Li5V4N8 (No. 1) / DFT-PBEsol / net magnetic moment 0.00 μB per atom
TaNb3 (No. 225) / DFT-r2SCAN / net magnetic moment 0.00 μB per atom